Computed values

## Al1 As4 Ga2 In1 [I-4, tetragonal]
HSE06 results
remark: doubtful: it includes the strain energy of another functional's geometry
enthalpy of formation: -0.47 eV atom⁻¹

## ordered CdSe0.25S0.75 [R3m, rhombohedral], point defect V_Cd, crystallographic site 3a located at 0, 0, 0
HSE06 results
remark: further charges may be stable
ε(2+/0) − E_v: 0.38 eV
E_c − ε(2+/0): 1.34 eV
ε(0/-) − E_v: 0.79 eV
E_c − ε(0/-): 0.92 eV
ε(-/2-) − E_v: 0.96 eV
E_c − ε(-/2-): 0.75 eV

## Al4 Au3 Sb1 Sr2 [P-4m2, tetragonal]
r2SCAN results
Sr 4d projected DOS at the Fermi level (states/eV per Sr atom): 0.49
Au 5d projected DOS at the Fermi level (states/eV per Au atom): 0.084
Al 3p projected DOS at the Fermi level (states/eV per Al atom): 0.40
Sb 5s projected DOS at the Fermi level (states/eV per Sb atom): 0.040
Sb 5p projected DOS at the Fermi level (states/eV per Sb atom): 0.31

## K2Mn3S4 [P2/c]
TM results
remark: not the ground state
largest local spin magnetic moment μ_spin: 4.323 μB